LiTlC (space group F-43m, #216)
functional: SCAN
unit cell volume (Z = 4): 169.5 Å³